Calculated properties

compound & space group & functional & relative contribution of polar optical phonons to hole scattering in the pure crystal at 900 K [%] & p-type power factor anisotropy at 900 K (AMSET, best-axis peak over worst-axis value at the same doping) & maximum p-type power factor along the best axis at 900 K from AMSET [μW/(cm K²)] & σ (p = 10¹⁹ cm⁻³, 900 K, AMSET) [S/cm] & hole mobility at p = 10¹⁹ cm⁻³ and 900 K (AMSET) [cm² V⁻¹ s⁻¹] \\
\hline
La2S3 & Pnma & AMSET without the carriers' screening of phonons (r2SCAN's bands fitted to HSE06's, with spin-orbit coupling) & 97 & 2.0 & 5.6 & 2 & 1 \\